Calculated properties

With DFT (r2SCAN), we obtain for Re3Ga (Fm-3m) a lowest ω$_{opt}$(Γ) (< 0 if imaginary) of 64.20 1/cm.
Calculations on monoclinic BiAgSrTe$_{3}$ (No. 11) with r2SCAN+rVV10 yield a number of 4d electrons per silver atom in filled states of 9.9, a VBM-referenced center of mass of the occupied Ag 4d partial DOS of -4.12 eV, a number of 6s electrons per bismuth atom in filled states of 2.0, a VBM-referenced center of mass of the occupied Bi 6s partial DOS of -10.89 eV, a number of 6p electrons per bismuth atom in filled states of 2.5 and a number of 5s electrons per tellurium atom in filled states of 1.9.
Calculations on tetragonal PuK$_{2}$O$_{4}$ (No. 139) with r2SCAN+U yield a minimum plutonium–oxygen bond distance d$_{min}$ of 1.88 angstrom and a minimum potassium–oxygen bond distance d$_{min}$ of 2.71 angstrom.
Calculations on tetragonal MnKSb (No. 129) with r2SCAN+rVV10 yield a max. phonon frequency of 203 1/cm, a maximum longitudinal phonon frequency at the Gamma point of 203 1/cm, an average phonon frequency of 124 1/cm, a Θ$_{D}$ from the first moment of the phonon DOS of 237 K, a max. phononic bandgap width of 0 1/cm and a vibrational energy at 0 K of 23.0 meV atom⁻¹.